First-principles data

With r2SCAN shifted to the HSE06 gap, we obtain for CuO$_5$Pd$_2$ [C2/c] a principal refractive index at 589 nm (axis inclined 35° to c) of 4.01, a n (E ∥ b, λ = 589 nm) of 4.38 and a refractive index at 589 nm in a direction 11° from the a axis of 4.63.
With r2SCAN shifted to the HSE06 gap, we obtain for Ca$_2$IrMgO$_6$ [P2$_1$/c] a refractive index at 589 nm in a direction 46° from the a axis of 3.02, a principal refractive index at 589 nm (axis inclined 19° to c) of 3.08 and an index of refraction at 30° to the b-axis for a wavelength of 589 nm of 3.52.
With r2SCAN shifted to the HSE06 gap, we obtain for Ca2BiVO6 [Cmc21] a refractive index along the a axis at 589 nm of 2.05, a n (E ∥ b, λ = 589 nm) of 2.02 and a real part of the refractive index for E ∥ c at 589 nm of 2.12.
Calculations on Cu$_2$K$_3$NaP$_2$ [Pm] with r2SCAN shifted to the HSE06 gap yield a refractive index at 589 nm in a direction 37° from the a axis of 2.51, a principal refractive index at 589 nm (axis inclined 52° to c) of 3.00 and a n (E ∥ b, λ = 589 nm) of 3.98.
Calculations on Ag$_2$Cl$_6$CsSb [R3] with r2SCAN+rVV10 shifted to the HSE06 gap yield a refractive index at 589 nm (E ⊥ c) of 2.04 and a real part of the refractive index for E ∥ c at 589 nm of 2.01.
Calculations on LuAgO2 [P63/mmc] with r2SCAN shifted to the HSE06 gap yield a refractive index at 589 nm (E ⊥ c) of 2.20 and a real part of the refractive index for E ∥ c at 589 nm of 2.11.
With r2SCAN shifted to the HSE06 gap, we obtain for Al$_{10}$Ba$_3$O$_{20}$Pd [C2/m] a refractive index (589 nm, nearly ⊥ bc plane) of 1.78, a n (E ∥ b, λ = 589 nm) of 1.80 and a principal refractive index at 589 nm (axis inclined 4° to c) of 1.84.
Calculations on AgBi2ScS5 [Cmc21] with r2SCAN shifted to the HSE06 gap+SOC yield a refractive index along the a axis at 589 nm of 3.75, a n (E ∥ b, λ = 589 nm) of 4.28 and a real part of the refractive index for E ∥ c at 589 nm of 3.59.